{"compound": "Be2F5Rb", "space_group": "C2", "method": "r2SCAN", "remark": "signs depend on the cell's orientation", "lattice-mediated part of the Pockels coefficient r43 [pm/V]": 0.43, "lattice-mediated part of the Pockels coefficient r32 [pm/V]": 0.24, "lattice-mediated part of the Pockels coefficient r63 [pm/V]": -0.24, "lattice-mediated part of the Pockels coefficient r52 [pm/V]": -0.18, "lattice-mediated part of the Pockels coefficient r12 [pm/V]": -0.06, "lattice-mediated part of the Pockels coefficient r41 [pm/V]": -0.11}
{"compound": "FOV", "space_group": "P2_1/c", "experiment": "FOV (rutile, P42/mnm): density 4.41 g/cm³ (X-ray density, X-ray cell)", "method": "r2SCAN+U", "energy above the convex hull [meV atom⁻¹]": 15, "crystal density [g/cm3]": 4.68}